First-principles data

## Na2MoO4 in Fd-3m
HSE06+D3 results
ε(0): 5.8
measured: static permittivity = 4.1 (α, ceramic, at 13.394 GHz, sintered at 660 °C)

## KBa4Sb3O in I4/mcm
r2SCAN and r2SCAN+rVV10 results
ε(0): 14.7

## Ba2LaRuO6 in R-3
r2SCAN and HSE06 results
ε(0): 28.6

## Ba2GeO4 in Ama2
r2SCAN results
ε(0): 16.6

## tetragonal ScZr2NbO8 in I-4
PBEsol results
ε(0): 47.8

## triclinic CuC2NH2Br in P-1
r2SCAN and r2SCAN+rVV10 results
ε(0): 5.2

## monoclinic KTlGe2H6 in Pm
PBEsol results
ε(0): 14.7

## SrMg2(AsO4)2 in P-1
r2SCAN results
ε(0): 8.1